Hf3NbCN3 (Pmmm), lattice fixed to that of Hf3ZrCN3 by HSEsol -> DOS near EF (about ±0.2 eV) 0.246 states/eV per atom
La2OSeF2 (R-3m), O vacancy by r2SCAN with HSE06 band edges (remark: further charges may be stable) -> (2−/−) defect level above the top of the valence band 3.48 eV, (2−/−) defect level below the bottom of the conduction band 0.28 eV
Ga5GeAs3Te (P1) by r2SCAN+rVV10 -> bulk modulus K 66 GPa
CoNi3Ge4 (Pm) by PBEsol -> bulk modulus K 163 GPa